First-principles data

r2SCAN + spin-orbit coupling predicts that electron carriers in Ge2As2Te5 in P-3m1, trigonal (remark: The undoped crystal's own electrons and holes change the coefficient by 10 μV/K or more up to 10¹⁸ per cm³ at 300 K, up to 10¹⁹ at 600 K and up to 10²⁰ at 900 K, and the second set's often at heavier doping and lower temperature too. Those values, of which some even have their sign reversed, hang on the gap, and on giving electrons and holes the same relaxation time. r2SCAN usually makes a gap too narrow. HSE06 gives these bands a gap of 0.37 eV) has a maximum power factor divided by relaxation time at 300 K of 29 ×10¹⁰ W/(m K² s), a maximum power factor divided by relaxation time at 600 K of 81 ×10¹⁰ W/(m K² s) and a maximum power factor divided by relaxation time at 900 K of 120 ×10¹⁰ W/(m K² s).
r2SCAN predicts that Re2Th2Si2C in C2/m, monoclinic has a 3p-projected electron count per Si site in the occupied bands of 2.7, an E_F-referenced center of mass of the occupied Si 3p partial DOS of -3.46 eV, a 2p-projected electron count per C site in the occupied bands of 3.0 and an E_F-referenced center of mass of the occupied C 2p partial DOS of -4.34 eV.